Simulation summary

Calculations on AgAuAs$_{2}$Te$_{2}$ (#2) with r²SCAN's bands fitted to HSE06's (with spin-orbit coupling) yield a band gap of the bands used, in HSE06 with spin-orbit coupling of 0.50 eV.